{"formula": "Sc4ZrAl2", "sg": "R-3m", "xc": "r2SCAN", "remark": "metallic, and in good metals electrons carry most of the heat", "B/G ratio": 1.89, "longitudinal speed of sound [km s⁻¹]": 5.80, "transverse speed of sound [km s⁻¹]": 3.23, "average elastic wave velocity vm [km s⁻¹]": 3.60, "θ_Debye [K]": 384, "glass limit of κ_lat [W/(m K)]": 0.88}
{"formula": "Li3CuB3O7", "sg": "P-1", "xc": "r2SCAN", "modulus of elasticity in shear [GPa]": 33.0, "Young's modulus E [GPa]": 84.1, "Poisson ratio": 0.27, "ρ [g/cc]": 2.81, "hydrostatic bulk modulus [GPa]": 44.9, "elastic anisotropy index Aᵁ": 5.5}
{"formula": "zinc-blende ZnSe", "case": "uniaxial [110] strain of +2.25%", "xc": "PBEsol", "lowest zone-centre optic mode frequency (negative when imaginary) [cm⁻¹]": 203.4}
{"formula": "Si", "sg": "I-43m", "experimental value": "Si (Fd-3m): highest zone-centre phonon = 520 cm⁻¹ (Raman scattering)", "xc": "r2SCAN", "remark": "without LO-TO splitting", "ω_max(Γ) [cm⁻¹]": 529}
{"formula": "C4F12P2", "sg": "P-1", "xc": "MS0", "remark": "doubtful", "hole conductivity effective mass (directional harmonic mean) [m_0]": 3.129}
{"formula": "a-Si35.7Ca5.8O21.1N37.4", "xc": "r²SCAN+rVV10", "remark": "a learned potential made the glass", "mass density [g/cc]": 2.943, "elastic modulus [GPa]": 182.856, "mean cation coordination number": 4.364, "average nearest-neighbor bond length [Å]": 1.882, "ΔE_form [eV/atom]": -1.775}
{"formula": "Pt3RhCu2Al6", "sg": "I4mm", "case": "-1% biaxial strain in the (001) plane", "xc": "N12", "density of electronic states g(E) within roughly 0.4 eV on either side of the Fermi level [states/eV per atom]": 0.337, "elastic strain energy [meV/atom]": 1.954, "average in-plane normal stress (+ tensile, − compressive) [GPa]": -1.671}
{"formula": "Mn2Pd5Au5", "sg": "C2/m", "xc": "r²SCAN+rVV10", "atomic volume [Å^3/atom]": 15.7}
{"formula": "trigonal SrMg2Bi2(0001)/rhombohedral Bi2Te2S(0001) stack", "xc": "r²SCAN+rVV10", "work of separation per unit area [J m⁻²]": 0.375, "shortest distance across the interface [Å]": 3.08}
{"formula": "Ni2FeGeO6", "sg": "P1", "xc": "r²SCAN+U and HSE06", "low-frequency dielectric constant": 14.1}
{"formula": "NaB3SeO7", "sg": "P21/c", "xc": "r2SCAN", "valence-band separation Ev1 − Ev2 [eV]": 0.00}
{"formula": "Rb3CrCl7", "sg": "P4/mbm", "xc": "r²SCAN+U+rVV10", "average QTAIM atomic volume of Rb [Å^3]": 27.9, "average QTAIM atomic volume of Cr [Å^3]": 8.5, "average QTAIM atomic volume of Cl [Å^3]": 31.0}
{"formula": "LaPd5Sb2", "sg": "Immm", "xc": "r2SCAN", "DOS at EF with SOC [per eV per atom]": 0.58}
{"formula": "Na2CrNpO6", "sg": "P21/c", "xc": "r²SCAN+U", "E_VBM − E_VBM(opposite spin) [eV]": 1.11, "absolute difference between majority- and minority-spin CBM energies [eV]": 0.08}
{"formula": "CdO", "sg": "R3m", "case": "uniaxial [0001] strain of +2%", "experimental value": "unstrained CdO (phase not stated): band gap = 0.84 eV (low-temperature data where available)", "xc": "HSE06", "theoretical energy gap [eV]": 1.05}
{"formula": "Ag2Nb(S2)(P2S6)", "sg": "Pnma", "xc": "LDA", "remark": "it relaxed far from the starting structure", "formation enthalpy [eV/atom]": -0.43}
{"formula": "Cs2H", "sg": "P-3m1", "xc": "r²SCAN+rVV10", "atomic volume [Å^3/atom]": 52.3}
{"formula": "CaTa2O3(PO4)2", "sg": "C2/c", "xc": "r2SCAN", "wavenumber of the most intense infrared band [cm⁻¹]": 830, "integrated intensity of the strongest infrared absorption band [km/mol]": 3426, "summed IR intensity ΣI_IR [km/mol]": 22959, "frequency of the highest polar LO mode [cm⁻¹]": 1214}
{"formula": "La2Pd4AuAs3", "sg": "P-4m2", "xc": "r2SCAN", "lanthanum 5d occupation number per atom": 2.0, "normalized first moment of the occupied La 5d projected density of states about EF [eV]": -2.68, "lanthanum 4f occupation number per atom": 0.2, "normalized first moment of the occupied La 4f projected density of states about EF [eV]": -1.98, "palladium 4d occupation number per atom": 9.3, "normalized first moment of the occupied Pd 4d projected density of states about EF [eV]": -3.31}
{"formula": "orthoferrite TbFeO3", "case": "(001) facet, terminated by 2 O over O", "xc": "r²SCAN+U", "Δz of surface O (positive away from the slab center) [Å]": -0.21}
{"formula": "Ba2MgC6O6N6", "sg": "R-3", "case": "missing N atom (VN), Δμ from equilibrium with the host's decomposition products", "xc": "r²SCAN with HSE06 band edges", "remark": "further charges may be stable", "defect formation energy E^f for a mid-gap Fermi level [eV]": 2.29}
{"formula": "Ge2Si5H2", "sg": "Cm", "case": "(001) surface", "xc": "r²SCAN+D4", "specific surface energy [J m⁻²]": 0.03}
{"formula": "chalcopyrite MgSiP2", "sg": "I-42d", "case": "-0.5% uniaxial strain along [100]", "xc": "PET-OMAD-S (machine-learned potential)", "elastic strain energy [meV/atom]": 0.074, "longitudinal stress in uniaxial tension (+) or compression (−) [GPa]": -0.276}
{"formula": "Li6CaCl8", "sg": "Fm-3m", "case": "(100) facet", "xc": "r²SCAN+rVV10", "remark": "from the mean of two faces 0.6 eV apart", "surface electron affinity χ from a semilocal functional [eV]": 0.36, "surface semilocal IP [eV]": 7.23}
{"formula": "Zr2PtGe", "sg": "P21/m", "xc": "r2SCAN", "ε′(633 nm)": 2.2, "Im(ε) at 633 nm": 15}
{"formula": "Ba2LaUO6", "sg": "R-3", "xc": "r²SCAN+U shifted to the HSE06 gap", "refractive index in the long-wavelength limit": 1.98, "ε∞": 3.94, "RI at 589 nm": 2.02, "static electronic birefringence": 0.030, "birefringence at a wavelength of 589 nm": 0.032, "V-number": 37}
{"formula": "ThAu2Al2", "sg": "P4/nmm", "xc": "r2SCAN", "partial DOS of Th 6d states at EF per eV and Th atom": 0.67, "partial DOS of Th 5f states at EF per eV and Th atom": 0.23, "partial DOS of Au 5d states at EF per eV and Au atom": 0.078, "partial DOS of Al 3p states at EF per eV and Al atom": 0.25}
{"formula": "delafossite PtCoO2(0001)/orthorhombic InGaN2(010) [wurtzite (10-10)] stack", "xc": "r²SCAN+rVV10", "shortest distance across the interface [Å]": 2.05, "interface dipole [eV]": 0.41}
{"formula": "C12H10Cl2N2S2", "sg": "Cc", "xc": "r²SCAN+rVV10", "valence-band separation Ev1 − Ev2 [eV]": 0.00}
{"formula": "AuGaI4", "sg": "I-4", "xc": "r²SCAN+rVV10", "effective mass of conduction electrons within the a–b plane [m_0]": 0.55, "me* along c [m_0]": 1.1}
{"formula": "inverse perovskite La3InN", "xc": "r²SCAN+rVV10", "indium 5p occupation number per atom": 2.3, "normalized first moment of the occupied In 5p projected density of states about EF [eV]": -1.13, "nitrogen 2p occupation number per atom": 3.9, "normalized first moment of the occupied N 2p projected density of states about EF [eV]": -3.01}
{"formula": "Mn4FeCoGe2", "sg": "P-4m2", "case": "2/2 SL", "xc": "PBEsol", "remark": "doubtful", "density of electronic states g(E) within roughly 0.4 eV on either side of the Fermi level [states/eV per atom]": 0.707, "largest atomic spin magnetic moment [μ_B]": 2.606}